Simulation summary

crystal & symmetry & system & functional & remark & result \\
\hline
MgPd14Zn & P4/mmm & - & r2SCAN meta-GGA & - & colour CIELAB (L*) 86; colour CIELAB (a*) 1; colour CIELAB (b*) 4; colour CIELAB (C*) 4 \\
PaCu5 & F-43m & - & r2SCAN meta-GGA & - & calculated band gap 0.32 eV \\
Ca3N2 & R-3c & - & r2SCAN+SOC & The undoped crystal's own electrons and holes change the coefficient by 10 μV/K or more up to 10¹⁸ per cm³ at 900 K, and the second set's often at heavier doping and lower temperature too. Those values hang on the gap, and on giving electrons and holes the same relaxation time. r2SCAN usually makes a gap too narrow. HSE06 gives these bands a gap of 1.72 eV & undoped Seebeck coefficient (900 K) -541 μV/K \\
CdY2Ag & P4/mmm & +2.4% equibiaxial strain in (001), other strain components zero & DFT (PBEsol) & doubtful: differences from other cells or methods may come from unequal k-meshes, smearings or other settings; without LO-TO splitting & highest zone-center phonon frequency 138 cm⁻¹ \\
TiW3Si2 & Fdd2 & - & r2SCAN meta-GGA & - & net magnetic moment 0.00 μB per atom \\
hexagonal La2O3 & P-3m1 & La vacancy & HSE06 hybrid DFT & the host may rearrange around v_La(-1) & metastable transition level above valence band (-1/-2) 2.10 eV; metastable transition level below conduction band (-1/-2) 3.21 eV \\
Li3Mg2SbS6 & C2/m & - & r2SCAN meta-GGA & - & electron density of states mass 1.4 m_e; effective density of conduction states at 300 K 4.3e+19 per cm³; distance to the next conduction band 2.95 eV; hole mass 1.0 m_e; hole density of states mass 3.3 m_e; effective density of valence states at 300 K 1.5e+20 per cm³ \\
NbW3Se5Te3 & P3m1 & neutral Se vacancy (site 1 of 5), 36-atom simulation cell & HSEsol & - & density of states within about 0.4 eV of the Fermi level 0.216 states/eV per atom \\